{"compound": "Zr5N6", "space_group": "C2/m", "method": "r²SCAN+rVV10", "unit-cell volume [Å³]": 281.8, "number of formula units Z": 2}
{"compound": "Cd3HgZn2TeSe5", "space_group": "Cm", "method": "PET-OMat-S (machine-learned potential)", "cell volume V (Z = 2) [Å³]": 693.0}
{"compound": "RuNi", "space_group": "R-3m", "method": "r2SCAN", "cell volume V (hexagonal axes) [Å³]": 73.02, "number of atoms in the cell": 6, "volume per atom [Å³]": 12.17}
{"compound": "ZnBeS2", "space_group": "R3m", "method": "r2SCAN", "volume of the unit cell (hexagonal axes, 12 atoms) [Å³]": 204.2, "volume per atom [Å³]": 17.02}
{"compound": "PrCo4B4", "space_group": "P42/n", "method": "r2SCAN", "cell volume V [Å³]": 188.3, "number of formula units Z": 2, "volume per atom [Å³]": 10.46}
{"compound": "TlMg3Hg4Cd8S16", "space_group": "P-42m", "method": "HSEsol", "unit-cell volume [Å³]": 1576, "number of atoms in the cell": 64}
{"compound": "ThPt2Ge2", "space_group": "I4/mmm", "method": "r2SCAN", "unit-cell volume [Å³]": 193.5, "number of formula units Z": 2, "volume per atom [Å³]": 19.35}
{"compound": "Y20CrSi11", "space_group": "Amm2", "method": "r2SCAN", "cell volume V [Å³]": 1597, "number of formula units Z": 2}